Computed values

1. rhombohedral ZrHfN₂ [No. 166]: PET-MAD-S 1.6 (machine-learned potential) energy relative to the P-6m2 structure -1.74 meV/atom
2. hexagonal ZrTe [No. 186]: HSE06 (remark: doubtful: it includes the strain energy of another functional's geometry) energy relative to the P-6m2 structure 619.8 meV/atom